Q: What does r2SCAN with HSE06's shift give for a-Ga–Sb–Te (10 at.% Ga, 28 at.% Sb and 62 at.% Te) (remark: a learned potential made the glass; this method failed a lab check: Tauc gap, between like materials)?
A: The calculated optical band gap (Tauc) is 0.678 eV.